[r2SCAN+rVV10] RbAuH2F8 (C2/m, monoclinic): electrons per atom (filled shells, Rb 4p) = 6.0, band centre from the valence band top (filled shells, Rb 4p) = -6.70 eV, electrons per atom (filled shells, Au 5d) = 7.9, band centre from the valence band top (filled shells, Au 5d) = -5.05 eV, electrons per atom (filled shells, H 1s) = 0.3, band centre from the valence band top (filled shells, H 1s) = -5.48 eV
[r2SCAN] ZnGa12Al6 (R-3, rhombohedral): electrons per atom (filled shells, Zn 3d) = 9.9, band centre from the Fermi level (filled shells, Zn 3d) = -7.88 eV, electrons per atom (filled shells, Ga 4s) = 1.2, band centre from the Fermi level (filled shells, Ga 4s) = -5.98 eV, electrons per atom (filled shells, Ga 4p) = 2.0, band centre from the Fermi level (filled shells, Ga 4p) = -3.94 eV
[r2SCAN+U+rVV10] SrPb2MnCl8 (P2/m, monoclinic): electrons per atom (filled shells, Pb 6s) = 2.0, band centre from the valence band top (filled shells, Pb 6s) = -6.07 eV, electrons per atom (filled shells, Pb 6p) = 1.2, electrons per atom (filled shells, Mn 3d) = 5.2, band centre from the valence band top (filled shells, Mn 3d) = -2.78 eV, electrons per atom (filled shells, Cl 3p) = 5.6
[r2SCAN] CrAl (P4/nmm, tetragonal): electrons per atom (filled shells, Cr 3d) = 5.2, band centre from the Fermi level (filled shells, Cr 3d) = -2.29 eV, electrons per atom (filled shells, Al 3p) = 2.2, band centre from the Fermi level (filled shells, Al 3p) = -4.03 eV
[r2SCAN] Ba3Ag2PuO9 (P-3m1, trigonal): electrons per atom (filled shells, Ag 4d) = 9.2, band centre from the Fermi level (filled shells, Ag 4d) = -4.17 eV, electrons per atom (filled shells, Ba 5p) = 5.9, band centre from the Fermi level (filled shells, Ba 5p) = -11.86 eV, electrons per atom (filled shells, Pu 6d) = 1.7, band centre from the Fermi level (filled shells, Pu 6d) = -4.56 eV
[r2SCAN] Y4Co3Ge8 (Pmm2, orthorhombic): electrons per atom (filled shells, Y 4d) = 2.2, band centre from the Fermi level (filled shells, Y 4d) = -2.73 eV, electrons per atom (filled shells, Co 3d) = 8.0, band centre from the Fermi level (filled shells, Co 3d) = -1.69 eV, electrons per atom (filled shells, Ge 4s) = 1.4, band centre from the Fermi level (filled shells, Ge 4s) = -8.96 eV
[r2SCAN] ZrTiMoCu (F-43m, cubic): electrons per atom (filled shells, Cu 3d) = 9.6, band centre from the Fermi level (filled shells, Cu 3d) = -3.56 eV
[r2SCAN] ZnAm6Si2S14 (P3, trigonal): electrons per atom (filled shells, Zn 3d) = 10, band centre from the Fermi level (filled shells, Zn 3d) = -6.70 eV, electrons per atom (filled shells, Am 6d) = 1.9, electrons per atom (filled shells, Am 5f) = 6.4, band centre from the Fermi level (filled shells, Am 5f) = -0.80 eV, electrons per atom (filled shells, Si 3p) = 2.1
[r2SCAN] LaAgIn6 (Cmmm): electrons per atom (filled shells, La 5d) = 2.5, band centre from the Fermi level (filled shells, La 5d) = -2.22 eV, electrons per atom (filled shells, La 4f) = 0.1, band centre from the Fermi level (filled shells, La 4f) = -1.20 eV, electrons per atom (filled shells, Ag 4d) = 9.8, band centre from the Fermi level (filled shells, Ag 4d) = -4.94 eV
[r2SCAN] Pd2AgSb2 (C2/m): electrons per atom (filled shells, Sb 5p) = 3.3, band centre from the Fermi level (filled shells, Sb 5p) = -3.78 eV
[r2SCAN] Y2CoCuAl4 (Amm2): electrons per atom (filled shells, Y 4d) = 2.2, band centre from the Fermi level (filled shells, Y 4d) = -2.11 eV, electrons per atom (filled shells, Co 3d) = 8.0, band centre from the Fermi level (filled shells, Co 3d) = -1.45 eV, electrons per atom (filled shells, Cu 3d) = 9.7, band centre from the Fermi level (filled shells, Cu 3d) = -3.90 eV
[r2SCAN] SrZnGa2Ge (Imm2, orthorhombic): electrons per atom (filled shells, Zn 3d) = 10, band centre from the Fermi level (filled shells, Zn 3d) = -7.73 eV, electrons per atom (filled shells, Ga 4s) = 1.2, band centre from the Fermi level (filled shells, Ga 4s) = -6.96 eV, electrons per atom (filled shells, Ga 4p) = 2.6, band centre from the Fermi level (filled shells, Ga 4p) = -3.60 eV
[r2SCAN] Ti5FeZn4 (P4/mmm, tetragonal): electrons per atom (filled shells, Ti 3d) = 3.1, band centre from the Fermi level (filled shells, Ti 3d) = -1.65 eV, electrons per atom (filled shells, Fe 3d) = 6.9, band centre from the Fermi level (filled shells, Fe 3d) = -2.14 eV, electrons per atom (filled shells, Zn 3d) = 9.9, band centre from the Fermi level (filled shells, Zn 3d) = -7.32 eV
[r2SCAN+rVV10] Cs2CeS2Cl2 (I4/mmm, tetragonal): electrons per atom (filled shells, Cs 5p) = 6.0, band centre from the valence band top (filled shells, Cs 5p) = -7.88 eV, electrons per atom (filled shells, Ce 5d) = 2.1, electrons per atom (filled shells, Ce 4f) = 1.0, band centre from the valence band top (filled shells, Ce 4f) = -1.40 eV, electrons per atom (filled shells, S 3p) = 4.6
[r2SCAN] YRh7 (Fm-3m, cubic): electrons per atom (filled shells, Y 4d) = 2.3, band centre from the Fermi level (filled shells, Y 4d) = -3.24 eV, electrons per atom (filled shells, Rh 4d) = 8.2, band centre from the Fermi level (filled shells, Rh 4d) = -2.71 eV
[r2SCAN] NiPdAu2 (P4/mmm, tetragonal): electrons per atom (filled shells, Ni 3d) = 8.8, band centre from the Fermi level (filled shells, Ni 3d) = -1.45 eV, electrons per atom (filled shells, Pd 4d) = 9.4, band centre from the Fermi level (filled shells, Pd 4d) = -2.08 eV, electrons per atom (filled shells, Au 5d) = 9.7, band centre from the Fermi level (filled shells, Au 5d) = -4.38 eV
[r2SCAN] K2Ga2As2O (C2/m, monoclinic): electrons per atom (filled shells, As 4s) = 1.6, band centre from the valence band top (filled shells, As 4s) = -9.87 eV, electrons per atom (filled shells, As 4p) = 3.9, band centre from the valence band top (filled shells, As 4p) = -1.93 eV, electrons per atom (filled shells, O 2p) = 5.1, band centre from the valence band top (filled shells, O 2p) = -3.61 eV
[r2SCAN] YbO(OH) (P21/m): electrons per atom (filled shells, H 1s) = 0.3, band centre from the valence band top (filled shells, H 1s) = -6.52 eV
[r2SCAN] Sr2Au5Zn2 (P4/mmm, tetragonal): electrons per atom (filled shells, Au 5d) = 9.8, band centre from the Fermi level (filled shells, Au 5d) = -4.53 eV, electrons per atom (filled shells, Zn 3d) = 10, band centre from the Fermi level (filled shells, Zn 3d) = -7.51 eV
[r2SCAN+U] BaCoRuO5 (P-1, triclinic): electrons per atom (filled shells, Ba 5p) = 5.9, band centre from the valence band top (filled shells, Ba 5p) = -11.15 eV, electrons per atom (filled shells, Co 3d) = 6.9, band centre from the valence band top (filled shells, Co 3d) = -4.79 eV, electrons per atom (filled shells, Ru 4d) = 5.5, band centre from the valence band top (filled shells, Ru 4d) = -4.48 eV
[r2SCAN] La2Pd2Pt4Si (I4/mmm, tetragonal): electrons per atom (filled shells, Pt 5d) = 9.0, band centre from the Fermi level (filled shells, Pt 5d) = -3.55 eV, electrons per atom (filled shells, Si 3p) = 2.9, band centre from the Fermi level (filled shells, Si 3p) = -4.53 eV
[r2SCAN] Hf2Ti3Ga4 (P21/c, monoclinic): electrons per atom (filled shells, Ga 4p) = 2.5, band centre from the Fermi level (filled shells, Ga 4p) = -2.41 eV
[r2SCAN] Y2Ge2O7 (P-1): electrons per atom (filled shells, O 2p) = 5.0, band centre from the valence band top (filled shells, O 2p) = -2.25 eV
[r2SCAN] SrLaAu (Cmcm, orthorhombic): electrons per atom (filled shells, La 5d) = 2.6, band centre from the Fermi level (filled shells, La 5d) = -0.98 eV, electrons per atom (filled shells, La 4f) = 0.1, band centre from the Fermi level (filled shells, La 4f) = -1.28 eV, electrons per atom (filled shells, Au 5d) = 9.7, band centre from the Fermi level (filled shells, Au 5d) = -4.55 eV
[r2SCAN] MnRh5Zn2 (I4/mmm, tetragonal): electrons per atom (filled shells, Mn 3d) = 5.5, band centre from the Fermi level (filled shells, Mn 3d) = -2.79 eV, electrons per atom (filled shells, Rh 4d) = 8.4, band centre from the Fermi level (filled shells, Rh 4d) = -2.56 eV, electrons per atom (filled shells, Zn 3d) = 10, band centre from the Fermi level (filled shells, Zn 3d) = -7.09 eV
[r2SCAN] La3Mg11 (Immm, orthorhombic): electrons per atom (filled shells, La 5d) = 3.0, band centre from the Fermi level (filled shells, La 5d) = -1.22 eV, electrons per atom (filled shells, La 4f) = 0.1, band centre from the Fermi level (filled shells, La 4f) = -0.75 eV
[r2SCAN] Al2(SeO3)3 (P63/m): electrons per atom (filled shells, Al 3p) = 0.7, band centre from the valence band top (filled shells, Al 3p) = -4.55 eV, electrons per atom (filled shells, Se 4p) = 2.1, band centre from the valence band top (filled shells, Se 4p) = -4.66 eV, electrons per atom (filled shells, O 2p) = 5.0, band centre from the valence band top (filled shells, O 2p) = -2.61 eV
[r2SCAN+rVV10] C6H14Bi2I8N2O4S2 (P21, monoclinic): electrons per atom (filled shells, Bi 6p) = 2.3, band centre from the valence band top (filled shells, Bi 6p) = -3.25 eV, electrons per atom (filled shells, C 2p) = 2.4, band centre from the valence band top (filled shells, C 2p) = -6.41 eV, electrons per atom (filled shells, O 2p) = 4.5, band centre from the valence band top (filled shells, O 2p) = -5.01 eV
[r2SCAN] LaY2Mg3Ir2Pd (Amm2): electrons per atom (filled shells, Ir 5d) = 8.3, band centre from the Fermi level (filled shells, Ir 5d) = -2.42 eV, electrons per atom (filled shells, Pd 4d) = 9.6, band centre from the Fermi level (filled shells, Pd 4d) = -3.48 eV
[r2SCAN] Sc4AsS3 (Cmmm, orthorhombic): electrons per atom (filled shells, Sc 3d) = 1.9, band centre from the Fermi level (filled shells, Sc 3d) = -3.57 eV, electrons per atom (filled shells, As 4s) = 1.5, band centre from the Fermi level (filled shells, As 4s) = -11.84 eV, electrons per atom (filled shells, As 4p) = 4.1, band centre from the Fermi level (filled shells, As 4p) = -3.57 eV
[r2SCAN+rVV10] KAu2SbS4 (I222, orthorhombic): electrons per atom (filled shells, Sb 5p) = 2.5, electrons per atom (filled shells, S 3p) = 4.7, band centre from the valence band top (filled shells, S 3p) = -3.21 eV
[r2SCAN] CuPdRhS4 (Imma, orthorhombic): electrons per atom (filled shells, S 3p) = 4.5, band centre from the valence band top (filled shells, S 3p) = -3.81 eV